Calculated properties

Ni2P2O7 (C2/m, monoclinic) by PET-OMat-S (machine-learned potential) -> volume of the unit cell 237.8 Å³, number of formula units Z 2, volume per atom 10.81 Å³
chalcopyrite GaAgS2 (I-42d, tetragonal) by PBEsol -> volume of the unit cell (Z = 4) 339.6 Å³, volume per atom 21.23 Å³
RhCaCl6 (R-3, rhombohedral) by PET-MAD-S 1.6 (machine-learned potential) -> conventional cell volume (hexagonal axes) 574.6 Å³, number of formula units Z 3
high-temperature clinoenstatite (MgSiO3) (C2/c, monoclinic) by PBE -> cell volume 449.6 Å³, number of atoms in the cell 40
Al3CuPd2Zr3 (P-62m, hexagonal) by r2SCAN -> volume of the conventional unit cell (9 atoms) 155.9 Å³, volume per atom 17.32 Å³
SiGe (P-3m1, trigonal) by r2SCAN -> volume of the unit cell 85.79 Å³, number of formula units Z 2, volume per atom 21.45 Å³
Zn3Cd2S3Se2 (R3m, rhombohedral) by Stillinger-Weber (force field) -> volume of the conventional unit cell (hexagonal axes) 687.9 Å³, number of atoms in the cell 30
CuPt-ordered GaInP2 (R3m, rhombohedral) by PBEsol -> unit cell volume (hexagonal axes) 272.4 Å³, number of formula units Z 3, volume per atom 22.70 Å³
Pt4Sb2Te2Cl (P2/m) by r2SCAN -> unit cell volume 244.3 Å³, number of formula units Z 1
CoCa4 (Pm-3m, cubic) by r2SCAN -> volume of the unit cell (Z = 1) 169.4 Å³, volume per atom 33.87 Å³
VZr (Cmmm, orthorhombic) by MACE-MPA-0 (machine-learned potential) (remark: not the ground state) -> volume of the conventional unit cell 73.24 Å³, number of atoms in the cell 4
cubic ZrCaO3 (Pm-3m, cubic) by PBEsol -> volume of the unit cell (5 atoms) 68.83 Å³
SnTlF3 (R-3, rhombohedral) by LDA -> volume of the unit cell (hexagonal axes, 30 atoms) 558.2 Å³, volume per atom 18.61 Å³
MnCrP2O8 (P1, triclinic) by r2SCAN+U -> conventional cell volume 419.0 Å³, number of formula units Z 3, volume per atom 11.64 Å³
LiInO2 (P-6m2) by SCAN -> unit-cell volume 48.96 Å³, number of atoms in the cell 4
SrBiNO2 (I4/mcm) by PBEsol -> unit cell volume 295.4 Å³, number of atoms in the cell 20
TeO2 (P4_32_12, tetragonal) by PET-OMat-S (machine-learned potential) -> unit cell volume 189.0 Å³, number of atoms in the cell 12
In2O (P63mc) by r2SCAN+rVV10 -> unit cell volume (Z = 2) 116.4 Å³
K2PdNiH6 (P-3m1) by PBEsol -> unit cell volume (10 atoms) 134.5 Å³
WO3 (P6_3cm, hexagonal) by r2SCAN -> cell volume V 362.4 Å³, number of atoms in the cell 24
Al7Ni5Co2 (P2/m, monoclinic) by MACE-MPA-0 (machine-learned potential) -> volume of the conventional unit cell 166.5 Å³, number of atoms in the cell 14
NpCdKCl6 (P-31c, trigonal) by r2SCAN+rVV10 -> cell volume 549.2 Å³, number of formula units Z 2, volume per atom 30.51 Å³
Pu3PdK4O12 (Im-3m, cubic) by r2SCAN+U -> conventional cell volume (Z = 2) 592.8 Å³, volume per atom 14.82 Å³
rock-salt TiN (Fm-3m) by r2SCAN+rVV10 -> conventional cell volume (Z = 4) 75.82 Å³